| formula | symmetry | functional | result |
|---|---|---|---|
| YOCl | R$\bar{3}$m | optPBE-vdW | unit cell volume (hexagonal axes, 18 atoms) 356.5 Å³ |
| HfW$_{2}$MoO$_{8}$ | P2/m | r2SCAN | unit cell volume 138.4 Å³; number of atoms in the cell 12 |
| BaScZn2 | P4/mmm | PBEsol | unit cell volume (Z = 1) 94.43 Å³; volume per atom 23.61 Å³ |
| AcNp$_{2}$O$_{8}$ | C2/m | r2SCAN | unit cell volume (22 atoms) 353.8 Å³; volume per atom 16.08 Å³ |
| Cd$_{2}$SeTe | P$\bar{4}$m2 | PBE | unit cell volume 131.8 Å³; number of formula units Z 1 |
| La$_{5}$Ga$_{2}$Sb$_{2}$ | Cmce | r2SCAN | unit cell volume (36 atoms) 1147 Å³; volume per atom 31.85 Å³ |
| AlInSiGeO7 | P1 | PBE | unit cell volume (11 atoms) 126.5 Å³ |
| LiSrP | P4/nmm | LDA | unit cell volume (Z = 2) 121.8 Å³ |
| Sr$_{2}$LiAuO$_{4}$ | P4/mmm | SevenNet-l3i5 (machine-learned potential) | unit cell volume 115.7 Å³; number of atoms in the cell 8 |
| La$_{3}$MnN$_{4}$H | I4/mcm | r2SCAN | unit cell volume 521.3 Å³; number of atoms in the cell 36; volume per atom 14.48 Å³ |
| Hf$_{6}$MoCu | Pmmm | r2SCAN+SOC | unit cell volume 158.5 Å³; number of atoms in the cell 8 |
| Tl$_{2}$SnCl$_{6}$ | I4/mmm | r2SCAN+rVV10 | unit cell volume (Z = 2) 480.8 Å³ |
| KLiSi$_{2}$O$_{5}$ | P2$_{1}$ | r2SCAN | unit cell volume (18 atoms) 235.3 Å³ |
| MgYPd4SnPb | C2/m | r2SCAN | unit cell volume (32 atoms) 594.4 Å³ |
| Sr2InNbO6 | P21/c | PBEsol | unit cell volume 265.6 Å³; number of atoms in the cell 20 |
| CsKUBr$_{6}$ | F$\bar{4}$3m | r2SCAN | unit cell volume 1353 Å³; number of atoms in the cell 36 |